Simulation summary

With revTPSS, we obtain for BAlAs2 [#31] a unit-cell volume of 143.6 Å³ and a number of formula units Z of 2.
Calculations on Ag3Ga2 [#164] with r²SCAN yield a unit-cell volume (Z = 1) of 94.00 Å³ and a volume per atom of 18.80 Å³.
With r2SCAN+rVV10, we obtain for In10SnS14 [#6] a unit-cell volume (25 atoms) of 582.5 Å³.
With PBEsol, we obtain for Ba4Rh2Au2CN [#139] a unit-cell volume of 488.8 Å³, a number of atoms in the cell of 20 and a volume per atom of 24.44 Å³.
With PBE+D3(BJ), we obtain for MgCdSSe [P3m1] a unit-cell volume of 103.2 Å³ and a number of atoms in the cell of 4.
Calculations on Cs2BaTe2 [#15] with r²SCAN yield a unit-cell volume of 1227 Å³ and a number of formula units Z of 4.
Calculations on Mg2Hf2SnO8 [C2/m] with PBEsol yield a unit-cell volume (Z = 2) of 326.6 Å³.
With EAM (force field), we obtain for WMoPt2 [Pmm2] a unit-cell volume (4 atoms) of 65.50 Å³.